compound	symmetry	case	method	remark	result
Ba₂UPuO₆	I4/m, #87	-	HSE06	-	calculated least direct gap 2.49 eV
TaRuRhPd	Pmmm, #47	-	r2SCAN	-	field gradient Vzz (Ta) -2.48 ×10²¹ V/m²; field gradient's asymmetry (Ta) 0.77; quadrupole coupling size (Ta) 190 MHz; highest NQR line (Ta) 38.2 MHz; field gradient Vzz (Ru) -3.98 ×10²¹ V/m²; field gradient's asymmetry (Ru) 0.50
barium magnesium carbonate	R3̄, #148	-	r2SCAN	-	nearest neighbours (C–O) 1.28 Å; nearest neighbours (Mg–O) 2.06 Å; nearest neighbours (Ba–O) 2.82 Å
PbSb2O6-type strontium metaantimonate	-	at T = 300 K	r2SCAN	-	median speed (heat carriers along the worst direction) 1.7 km/s; median lifetime (heat carriers along the worst direction) 15 ps
Ta₄V₃C₇	R3̄m, #166	C-site P (P(C)) (site 4 of 4), with 14.3% phosphorus	MS-B86bl	-	density of states within about 0.4 eV of the Fermi level 0.487 states/eV per atom
Nd2NCl3	Pbcn	(110) surface, ending in half a plane of Cl over Cl, from the bulk band edges	r2SCAN	4f levels left out	surface ionization energy 6.39 eV
Ni₅GaP₂	Immm, #71	-	r2SCAN	-	formation energy -0.44 eV per atom
NbVAl₆	P4/mmm, #123	-	r2SCAN	-	interband ε2 (3 eV) 24; interband ε2 (5 eV) 18
Ir(111) deposited on KBr(110)	-	-	r2SCAN+rVV10	-	spacing 2.76 Å
Re/In₂AsP(001)	-	-	r2SCAN with HSE06 band edges	this method failed a lab check: a barrier's change between two contacts on one III–V crystal; this method failed a lab check: a barrier's change between two nitrides or other such compounds on Si or Ge	electron barrier -0.00184 eV; hole barrier 0.753 eV
Zr₂TiNi₄Sb₄	I4̄2m, #121	-	r2SCAN with spin–orbit coupling	The undoped crystal's own electrons and holes change the coefficient by 10 μV/K or more up to 10¹⁸ per cm³ at 600 K and up to 10¹⁹ at 900 K, and the second set's often at heavier doping and lower temperature too. Those values, of which some even have their sign reversed, hang on the gap, and on giving electrons and holes the same relaxation time. HSE06 gives these bands a gap of 0.69 eV	undoped conductivity over relaxation time (a, 300 K) 2.4e-05 ×10¹⁸ per Ω m s; undoped conductivity over relaxation time (a, 600 K) 0.028 ×10¹⁸ per Ω m s; undoped conductivity over relaxation time (a, 900 K) 0.38 ×10¹⁸ per Ω m s; undoped conductivity over relaxation time (c, 300 K) 1.7e-05 ×10¹⁸ per Ω m s; undoped conductivity over relaxation time (c, 600 K) 0.020 ×10¹⁸ per Ω m s; undoped conductivity over relaxation time (c, 900 K) 0.29 ×10¹⁸ per Ω m s
Ag₃TiS₄	I4̄2m, #121	-	r2SCAN	-	absorption of a small sphere in water (400 to 700 nm) 6.5 μm²/μm³; absorption of a small sphere in water (700 to 1350 nm) 8.5 μm²/μm³
orthorhombic GeS2	Fdd2	Cl on S's site, site 16b at 0.09 0.27 0.41	r2SCAN+rVV10 with HSE06 band edges	-	zero phonon line (hole capture at charge 0) 1.86 eV; relaxation energy (hole capture at charge 0) 0.99 eV; mean phonon energy (hole capture at charge 0) 20 meV; lower bound on the Huang Rhys factor (hole capture at charge 0) 50.3; classical barrier to nonradiative capture (hole capture at charge 0) 0.19 eV; emission peak if radiative (hole capture at charge 0) 0.87 eV
Y₂Ti₄Zn₃N₃	C2/c, #15	-	r2SCAN	-	electrons per atom (filled shells, N 2p) 4.1; band centre from the Fermi level (filled shells, N 2p) -4.87 eV
YAg₂SnS₄	I4̄m2, #119	-	r2SCAN	-	daylight through a 10 nm film 65 %; width of hyperbolic range 0.71 eV; mean interband ε2 from 800 to 2500 nm 2.3
YPuS₃	Pnma, #62	-	r2SCAN	-	magnetisation 0.52 T